DFT results

Ga2Al2AsSb3 (Pm); r²SCAN; unit cell volume: 220.1 Å³; number of formula units Z: 1
Ge3SSe2 (C2/c); r²SCAN; unit cell volume: 512.8 Å³; number of formula units Z: 4
Ba2CuInH4 (Amm2); r²SCAN; unit cell volume: 304.2 Å³; number of formula units Z: 2
GeNiPd (P4/nmm); PBE; unit cell volume: 83.31 Å³; number of atoms in the cell: 6; volume per atom: 13.89 Å³
CuPt2W (P4/mmm); PET-OMAD-S (machine-learned potential); unit cell volume: 56.71 Å³; number of atoms in the cell: 4
LiSbZr (P4/nmm); r²SCAN; unit cell volume: 145.4 Å³; number of formula units Z: 2
NaN3 (R-3m); SevenNet-0 (machine-learned potential); unit cell volume (hexagonal axes, 12 atoms): 183.0 Å³
Ge2Pd5Pt3Si4Sn2Zr8 (Cm); HSE06; unit cell volume (Z = 2): 932.9 Å³
Ba2In5Mg12 (R-3m); r²SCAN; unit cell volume (hexagonal axes, 57 atoms): 1489 Å³; volume per atom: 26.12 Å³
W2N3 (R-3m); r²SCAN; unit cell volume (hexagonal axes, Z = 3): 168.3 Å³; volume per atom: 11.22 Å³
LaTa4O12 (Im-3m); r²SCAN; unit cell volume (34 atoms): 489.6 Å³
CuGaNi (P3m1); r²SCAN; unit cell volume (Z = 1): 36.74 Å³; volume per atom: 12.25 Å³
Ba(N3)2 (barium azide) (P2_1/m); B3LYP; unit cell volume: 239.1 Å³; number of formula units Z: 2
CoRuSi4 (R-3m); SevenNet-l3i5 (machine-learned potential); unit cell volume (hexagonal axes): 495.9 Å³; number of atoms in the cell: 36
CaNiSi (Pnma); PBEsol; unit cell volume: 198.4 Å³; number of formula units Z: 4
Ca2O6SnTi (P4/mmm); r²SCAN; unit cell volume: 122.2 Å³; number of atoms in the cell: 10
In4NSb2As (Pmm2); HSE06; unit cell volume (8 atoms): 220.3 Å³; volume per atom: 27.53 Å³
K2TlIn9Ga6O24 (C2/m); r²SCAN; unit cell volume: 1046 Å³; number of atoms in the cell: 84
C2Ge2Si3Sn (P3m1); rev-vdW-DF2; unit cell volume: 129.1 Å³; number of formula units Z: 1
AgCd2Sn2 (I4_1/amd); PBE; unit cell volume: 513.5 Å³; number of formula units Z: 4
Al2As5GaSc2 (Imm2); LDA; unit cell volume (20 atoms): 480.3 Å³; volume per atom: 24.01 Å³
Mn2FeGeO7(OH) (Pm); r²SCAN; unit cell volume: 115.7 Å³; number of formula units Z: 1
AlBaCd (I4/mmm); PBEsol; unit cell volume (12 atoms): 354.7 Å³; volume per atom: 29.55 Å³
rhombohedral lead zirconate (R3m); r2SCAN+rVV10; unit cell volume (hexagonal axes, Z = 3): 219.0 Å³
O7SbTa2 (Cc); r2SCAN+rVV10; unit cell volume: 979.2 Å³; number of atoms in the cell: 80
cubic rubidium hexabromostannate; r2SCAN+D3; unit cell volume (Z = 4): 1201 Å³; volume per atom: 33.35 Å³
Be5HgS3Se3 (P3m1); PBEsol; unit cell volume (12 atoms): 205.5 Å³; volume per atom: 17.12 Å³
AgHg2ScSe3S (Cm); r²SCAN; unit cell volume: 441.5 Å³; number of atoms in the cell: 16
Ir2Se4Zn (Fd-3m); r²SCAN; unit cell volume: 1158 Å³; number of atoms in the cell: 56
GeMnRu (P-62m); r²SCAN; unit cell volume: 129.7 Å³; number of atoms in the cell: 9
Al5Ga3 (Fmmm); r²SCAN; unit cell volume: 523.5 Å³; number of atoms in the cell: 32
BiIPo (P-3m1); r2SCAN+rVV10; unit cell volume: 237.2 Å³; number of atoms in the cell: 6